According to r²SCAN, FeCo$_{2}$Ir (space group P4/mmm) has a density of states at the Fermi energy including spin-orbit interaction of 0.69 per eV per atom and an atomization energy per atom with SOC of 5.09 eV per atom.

At the r²SCAN level, HfZrFe$_{10}$ (space group Pmmm) shows a magnitude of the spin contribution to the hafnium magnetic moment in the presence of SOC of 0.50 μ_B, a magnitude of the spin contribution to the zirconium magnetic moment in the presence of SOC of 0.62 μ_B and a spin contribution to the total magnetic moment with SOC of 22.97 μB per formula unit.

At the r2SCAN with HSE06 band edges level, CdSe(000$\bar{1}$) with a TaB$_{2}$ overlayer (remark: this method failed a lab check: a barrier's change between two contacts on one III–V crystal; this method failed a lab check: a barrier's change between two nitrides or other such compounds on Si or Ge) shows a Schottky barrier to the conduction band of 0.49 eV and a Schottky barrier to the valence band of 0.92 eV.

At the r²SCAN level, a (0 0 1) slab of monoclinic CsTa(PO4)2 (space group C2/m) (half a plane of Cs termination above O) shows a Δz of surface Cs (positive away from the slab center) of -0.33 angstrom.

According to r2SCAN+SOC, hole transport in Ba$_{2}$Zn$_{2}$Sb$_{2}$O (space group P6$_{3}$/mmc) (remark: The undoped crystal's own electrons and holes change the coefficient by 10 μV/K or more up to 10¹⁹ per cm³ at 900 K, and the second set's often at heavier doping and lower temperature too. Those values hang on the gap, and on giving electrons and holes the same relaxation time. r2SCAN usually makes a gap too narrow. HSE06 gives these bands a gap of 0.85 eV) has a S at carrier concentration 1e+18 cm⁻³ and T = 600 K of 419 μV K⁻¹, a S at carrier concentration 1e+19 cm⁻³ and T = 600 K of 242 μV K⁻¹ and a S at carrier concentration 1e+20 cm⁻³ and T = 600 K of 118 μV K⁻¹.

At the r2SCAN+rVV10 level, the 121Sb Mössbauer spectrum of La$_{6}$SbP$_{2}$Se$_{3}$ (space group C2/m) shows an isomer shift (IS) at the Sb site relative to InSb of 1.12 mm/s, an antimony nuclear quadrupole coupling e²Qq of -0.73 mm/s, an electric field gradient V$_{zz}$ at Sb of 1.67 ×10²¹ V/m² and an EFG asymmetry parameter η at the Sb site of 0.27.

At the r²SCAN level, Ba$_{3}$YRhO$_{6}$ (space group R$\bar{3}$c) shows a root mean square atomic displacement (O, ∥ c, 298 K) of 0.079 angstrom and an rms displacement of O perpendicular to c at 298 K of 0.087 angstrom.

At the r2SCAN with HSE06 band edges level, a nickel-on-silver substitution in KAgO (space group I4/mmm) shows a luminescence band width at 300 K for capture of an electron by the defect with charge +1 of 0.39 eV.